We ran r²SCAN on Nb14AlSn in P4/mmm and found that its shear modulus is 39.6 GPa, its Young's modulus E is 110 GPa, its Poisson's ratio (μ) is 0.39, its density ρ is 8.28 g/cc, its bulk modulus B is 168 GPa and its A_U is 0.40.
We ran r²SCAN on Ca6N3ClF2 in P-3m1 and found that its shear modulus is 46 GPa and its Young's modulus E is 113 GPa.
We ran r²SCAN+U on FePtO4 in I41md and found that its shear modulus is 75 GPa and its Young's modulus E is 202 GPa.
We ran r²SCAN+U on Na2FeMoO4 in P2/m and found that its shear modulus is 71 GPa and its Young's modulus E is 177 GPa.
When La3Cu4Ge2 in C2/m is calculated with r²SCAN, the shear modulus is 35.0 GPa, the Young's modulus E is 91.4 GPa, the Poisson's ratio (μ) is 0.31, the density ρ is 6.95 g/cc, the bulk modulus B is 77.0 GPa and the A_U is 0.26.
When MgNi5B2 in Immm is calculated with r²SCAN, the shear modulus is 57 GPa and the Young's modulus E is 154 GPa.
When V6CrSi in Pm-3 is calculated with r²SCAN, the shear modulus is 103 GPa, the Young's modulus E is 261 GPa, the Poisson's ratio (μ) is 0.27, the density ρ is 6.20 g/cc, the bulk modulus B is 186 GPa and the A_U is 0.05.
We ran r²SCAN on SrMg2Ir4Si4 in I-42m and found that its shear modulus is 64.0 GPa, its Young's modulus E is 168 GPa, its Poisson's ratio (μ) is 0.31, its density ρ is 8.59 g/cc, its bulk modulus B is 148 GPa and its A_U is 0.13.
We ran GGA-PBEsol on Pr2ZnGe4 in Pnma and found that its shear modulus is 46 GPa and its Young's modulus E is 116 GPa.
We ran r²SCAN on Cu2AgP6 in P21/c and found that its shear modulus is 45.7 GPa and its Young's modulus E is 116 GPa.
We ran r²SCAN on Nb4Ru in R-3m and found that its shear modulus is 75 GPa and its Young's modulus E is 201 GPa.
When SrMnCoP2 in I-4m2 is calculated with r²SCAN, the shear modulus is 44.8 GPa, the Young's modulus E is 109 GPa, the Poisson's ratio (μ) is 0.22, the density ρ is 4.93 g/cc, the bulk modulus B is 64.4 GPa and the A_U is 0.51.
When Zr6AgAl in I4/mmm is calculated with r²SCAN, the shear modulus is 28.1 GPa, the Young's modulus E is 76.8 GPa, the Poisson's ratio (μ) is 0.37, the density ρ is 6.51 g/cc, the bulk modulus B is 93.4 GPa and the A_U is 8.1.
We ran r²SCAN+rVV10 on CuZr2Te4 in Fd-3m and found that its shear modulus is 21.2 GPa, its Young's modulus E is 57.5 GPa, its Poisson's ratio (μ) is 0.36, its density ρ is 6.35 g/cc, its bulk modulus B is 66.4 GPa and its A_U is 0.00.
When Y3ZnN in Pm-3m is calculated with r²SCAN, the shear modulus is 66.1 GPa, the Young's modulus E is 158 GPa, the Poisson's ratio (μ) is 0.20, the density ρ is 5.31 g/cc, the bulk modulus B is 87.0 GPa and the A_U is 0.02.
We ran r²SCAN on Gd2O2(CO3) in Cmcm and found that its shear modulus is 54 GPa and its Young's modulus E is 142 GPa.